Calculated properties

[r²SCAN] Hf₃ZrO₈ (space group P1, triclinic): specific heat capacity at room temperature = 0.304 J/(g K)
[r²SCAN] B₄C (space group Cm, monoclinic): specific heat capacity at room temperature = 0.949 J/(g K)